Simulation summary

We ran r²SCAN on Ca1 Fe7 O12 (Im-3, No. 204) (remark: not the ground state) and found that its magnetic moment per formula unit is 25.07 μB. When magnesiochromite (magnesium chromite) is calculated with r2SCAN+U, the magnetic moment per formula unit is 0.00 μB. We ran r2SCAN+U on Fe2 O5 Si1 (I41/amd, No. 141) and found that its magnetic moment per formula unit is 0.00 μB. We ran r²SCAN on B2 Sn1 Zr2 (R-3m, No. 166) and found that its magnetic moment per formula unit is 0.00 μB. When Fe1 Mn7 (Fm-3m, No. 225) is calculated with r²SCAN, the magnetic moment per formula unit is 10.95 μB. We ran LDA (VWN) on Co1 Cu1 Ti1 Zn1 (F-43m, No. 216) and found that its magnetic moment per formula unit is 0.00 μB. We ran r²SCAN on LaRhAsO (P4/nmm) and found that its magnetic moment per formula unit is 0.29 μB. We ran r2SCAN+rVV10 on Fe2 Mg3 Mn1 Pt6 (Cmmm, No. 65) (remark: not the ground state) and found that its magnetic moment per formula unit is 12.19 μB. We ran r²SCAN on Mg1 Ni2 (P63/mmc, No. 194) and found that its magnetic moment per formula unit is 0.7 μB. We ran r²SCAN on Cd3 Hg1 O4 (Pmn21, No. 31) and found that its magnetic moment per formula unit is 0.00 μB. When Mo2 Re1 Se4 Te2 (P3m1, No. 156) is calculated with LDA, the magnetic moment per formula unit is 0.00 μB. When LiFeAlF6 (C2) is calculated with r2SCAN+U (remark: the magnetic order is undecided), the magnetic moment per formula unit is 0.00 μB. We ran r2SCAN+rVV10 on Bi4 Rb5 Se8 Te2 Y1 (R-3m, No. 166) and found that its magnetic moment per formula unit is 0.00 μB. When Co7 Ti5 (P-3m1, No. 164) is calculated with r²SCAN (remark: doubtful; other calculations of this phase find no net moment), the magnetic moment per formula unit is 4.93 μB. We ran r2SCAN+rVV10 on Be2 Hg1 Te3 (Cmc21, No. 36) and found that its magnetic moment per formula unit is 0.00 μB. When stannite CFTS is calculated with HSE03 (remark: not the ground state), the magnetic moment per formula unit is 4.0 μB. When Mn2 Si1 Ta1 Ti4 (I4/mcm, No. 140) is calculated with r²SCAN, the magnetic moment per formula unit is 2.0 μB. We ran LAK on Cs2 Na1 P1 (P63/mmc, No. 194) and found that its magnetic moment per formula unit is 0.00 μB. When Ca3 Cl3 N1 (Pm-3m, No. 221) is calculated with r2SCAN+rVV10, the magnetic moment per formula unit is 0.00 μB. When F2 O1 Sn2 (C2/m, No. 12) is calculated with HSE06+D3, the magnetic moment per formula unit is 0.00 μB. When Cd4 Cs1 Sr1 (Imm2, No. 44) is calculated with r²SCAN, the magnetic moment per formula unit is 0.00 μB. When Br7 Nb3 Se1 (P3m1, No. 156) is calculated with r2SCAN+D4, the magnetic moment per formula unit is 0.00 μB. We ran r2SCAN+rVV10 on LaPt3 (Pm-3m) and found that its magnetic moment per formula unit is 0.00 μB. We ran r2SCAN+rVV10 on B2 Mg1 O5 Zn1 (P-1, No. 2) and found that its magnetic moment per formula unit is 0.00 μB.